compound; symmetry; case; theory; remark; surface energy [J/m²]
Pd3Te2; R32; (0001) surface, film thickness 7.9 Å; SG4; doubtful: it includes the strain energy of another functional's geometry; 1.2